## NiAs-type platinum monobismuthide (P6₃/mmc)
DFT-PBE results
cell volume: 94.31 Å³
number of formula units Z: 2

## TiVInC (P-6m2)
PET-OMAD-S (machine-learned potential) results
unit cell volume: 110.1 Å³
number of atoms in the cell: 8
volume per atom: 13.76 Å³

## GaAlNSb (Cc)
PET-OMat-S (machine-learned potential) results
cell volume V: 293.6 Å³
number of atoms in the cell: 16

## Sc₆Nb₂C₇ (P4₃32)
DFT-r2SCAN results
volume of the conventional unit cell (60 atoms): 794.4 Å³
volume per atom: 13.24 Å³

## HgMn3Te4 (P-3m1)
DFT-PBE results
unit-cell volume (8 atoms): 210.5 Å³

## TiNb₄ (C2/m)
r²SCAN+SOC results
volume of the unit cell: 178.2 Å³
number of atoms in the cell: 10

## Si₃NbO₈ (Cmmm)
DFT (LDA) results
cell volume (Z = 2): 204.1 Å³
volume per atom: 8.506 Å³

## Cr₂N (dichromium nitride) (P3̄1m)
PET-OMATPES (a learned potential that was trained on r²SCAN), at its own relaxed structure and not DFT's results
volume of the conventional unit cell (Z = 3): 85.50 Å³

## Sc₆ZrS₈ (Fm3̄m)
DFT-r2SCAN results
unit cell volume: 1117 Å³
number of atoms in the cell: 60

## Li₄Cl₃Br (C2/m)
DFT-PBEsol results
unit-cell volume (16 atoms): 274.0 Å³
volume per atom: 17.12 Å³

## Ba4PbBi5 (Pmmm)
r²SCAN+rVV10 results
cell volume V (10 atoms): 384.8 Å³

## WGeSi (Pmc2₁)
PET-OMAD-S (machine-learned potential) results
volume of the conventional unit cell (Z = 4): 177.4 Å³

## Cs3Ag3P2 (R-3m)
r²SCAN+D3(BJ)-ATM+SOC results
cell volume V (hexagonal axes): 745.6 Å³
number of formula units Z: 3

## pyrite-type nickel diarsenide
DFT-r2SCAN results
volume of the conventional unit cell: 190.1 Å³
number of atoms in the cell: 12

## Pt₃AgNi₄ (P2/m)
EAM (force field) results
volume of the unit cell (8 atoms): 102.6 Å³

## K₁₆Cd₈Te₁₅ (P1)
r²SCAN+rVV10 results
unit-cell volume: 1474 Å³
number of formula units Z: 1